compound, symmetry, functional, result
monoclinic palladium niobium sulfide PdNb₂S₆, C2/m, r²SCAN+D3(BJ), cell volume V 346.7 Å³; number of formula units Z 2
CsI5, Cmcm, r²SCAN+rVV10, cell volume V (24 atoms) 1111 Å³
zinc-blende tantalum(IV) carbide, -, GGA-PBE, volume of the unit cell 112.9 Å³; number of atoms in the cell 8
tetragonal hafnium titanium zirconium oxide Hf₂TiZrO₈, P-42m, MACE-MPA-0 (machine-learned potential), unit cell volume 132.5 Å³; number of formula units Z 1; volume per atom 11.04 Å³